Simulation summary

## AgNiZr (P4/nmm, No. 129)
r²SCAN results
ε_1 at 633 nm: 11
imaginary dielectric function ε_2(633 nm): 22

## Al8CuIr2 (Immm, No. 71)
r²SCAN results
interband part of Im ε(ω) at a photon energy of 0.5 eV: 62
interband part of Im ε(ω) at a photon energy of 0.75 eV: 39
interband part of Im ε(ω) at a photon energy of 1 eV: 36
interband part of Im ε(ω) at a photon energy of 1.25 eV: 25
interband part of Im ε(ω) at a photon energy of 1.5 eV: 22
interband part of Im ε(ω) at a photon energy of 2 eV: 27

## Sr5Pd2In (I4/mcm), (110) surface, ending in Sr4Pd2 over Pd
r²SCAN results
work function Φ: 2.7 eV

## AlZnPSe (R3m, No. 160)
r²SCAN results
valence-band separation E_v1 − E_v2: 0.00 eV

## Sb4S3 (R-3m, No. 166)
r2SCAN+rVV10 results
bulk modulus B_0: 36 GPa

## Hg3H2As2O8 (C2/c)
r2SCAN+rVV10 results
computed bandgap: 2.7 eV

## Ti3CuAl3Ge2 (P-62m)
r²SCAN results
main component V_zz of the EFG tensor at Ti: 1.15 ×10²¹ V/m²
titanium electric field gradient (EFG) asymmetry parameter: 0.10
magnitude of C_Q(Ti): 6.87 MHz
highest-frequency Ti NQR line: 1.47 MHz
main component V_zz of the EFG tensor at Cu: -0.92 ×10²¹ V/m²
copper electric field gradient (EFG) asymmetry parameter: 0.00

## Ru2Bi5O12 (C2/m, No. 12)
r²SCAN results
shear modulus of elasticity: 44 GPa
elastic modulus (E): 118 GPa

## SnAg2Te2Se (Cmc21, No. 36), holes
r2SCAN with spin–orbit coupling results
remark: The undoped crystal's own electrons and holes change the coefficient by 10 μV/K or more up to 10¹⁹ per cm³ at 300 K, up to 10²⁰ at 600 K and up to 10²⁰ at 900 K, and the second set's often at heavier doping and lower temperature too. Those values, of which some even have their sign reversed, hang on the gap, and on giving electrons and holes the same relaxation time. r2SCAN usually makes a gap too narrow. HSE06 gives these bands a gap of 0.37 eV
(PF/τ)_max (300 K): 7.8 ×10¹⁰ W/(m K² s)
(PF/τ)_max (600 K): 17 ×10¹⁰ W/(m K² s)
(PF/τ)_max (900 K): 23 ×10¹⁰ W/(m K² s)

## Al2Ga4N5Sb (P3m1, No. 156)
GGA-PBEsol results
ΔH_f: -0.5 eV/atom

## ZnAuSc2 (P4/mmm, No. 123)
GGA-PBEsol results
remark: without LO-TO splitting
maximum zone-center phonon frequency (no LO-TO splitting): 233 cm-1

## Ga7Ti8VF48 (P-1)
r2SCAN+U results
bulk modulus B_0: 28 GPa

## (110) Ru2LiSi surface (Fm-3m, No. 225)
r²SCAN results
work function Φ: 3.6 eV

## HfMoS3Te (P3m1), at 0.5 GPa
LDA (VWN) results
average DOS within approximately ±0.2 eV of the Fermi level: 0.614 states/eV per atom

## junction between ZnxCd1−xS (x = 0.5) and ZnSe, strained to ZnSe (110)
HSE06 with spin–orbit coupling results
E_c(ZnSe) - E_c(Zn0.5Cd0.5S): 0.377 eV
E_v(Zn0.5Cd0.5S) - E_v(ZnSe): -0.603 eV
computed bandgap of Zn0.5Cd0.5S: 2.55 eV
computed bandgap of ZnSe: 2.32 eV

## Ti5Ru6Ga (Immm)
r²SCAN results
intraband plasma frequency: 3.54 eV
RMS Fermi velocity: 5.46 ×10⁵ m/s
ρλ: 22.7 ×10⁻¹⁶ Ω m²
minimum plasma energy ħω_p: 3.25 eV
highest plasma frequency ω_p in any direction: 3.86 eV
product of bulk resistivity and mean free path (ρ_0λ) along the optimal axis: 19.5 ×10⁻¹⁶ Ω m²